MnB2O4 [I422], double counting: following, kelvin: 600 | PBEsol+DMFT at 600 K, paramagnetic | gap of the paramagnet by DMFT: 6.6 eV | paramagnet's largest lasting local moment along one axis by DMFT: 4.9 μB | largest instantaneous local moment along one axis by DMFT: 4.91 μB
RaMnO2 [Cmcm], double counting: following, kelvin: 600 | PBEsol+DMFT at 600 K, paramagnetic | gap of the paramagnet by DMFT: 0.0 eV | paramagnet's largest lasting local moment along one axis by DMFT: 2.9 μB | largest instantaneous local moment along one axis by DMFT: 3.10 μB
CrB2O4 [P21/c], double counting: following, kelvin: 600 | PBEsol+DMFT at 600 K, paramagnetic | gap of the paramagnet by DMFT: 3.0 eV | paramagnet's largest lasting local moment along one axis by DMFT: 3.9 μB | largest instantaneous local moment along one axis by DMFT: 3.97 μB
ScCr(BO3)2 [R-3], double counting: following, kelvin: 600 | PBEsol+DMFT at 600 K, paramagnetic | gap of the paramagnet by DMFT: 2.9 eV | paramagnet's largest lasting local moment along one axis by DMFT: 3.0 μB | largest instantaneous local moment along one axis by DMFT: 3.10 μB